First-principles data

According to r²SCAN, orthorhombic MoV₃B₄ (Pmm2, orthorhombic) has a Drude plasma frequency of 4.66 eV, an RMS Fermi velocity of 4.48 ×10⁵ m/s, a bulk resistivity × electron mean free path of 10.8 ×10⁻¹⁶ Ω m², a lowest Drude plasma frequency of 3.85 eV, a maximum plasma frequency of 5.56 eV and a resistivity scaling figure of merit ρλ for the best axis of 8.01 ×10⁻¹⁶ Ω m². According to r²SCAN+rVV10, amorphous Ge37In20Se43 (remark: a learned potential made the glass) has a dens. of 5.299 g/cm3, an elastic modulus of 39.298 GPa, an average coordination number Z of 3.363, a bond length averaged over all bonds of 2.592 angstrom and a formation energy relative to the pure elements of -0.231 eV/atom.